First-principles data

Task: estimate the r2SCAN+rVV10 result for In2S5Si (P6_3/mmc).
Answer: cell volume per atom 21.6 Å³ per atom